DFT results

Formula, Symmetry, Method, Remark, Net magnetic moment [μB/formula unit]
NiTi2O5, Cmcm, HISS, other calculations of this phase find no net moment, 2.0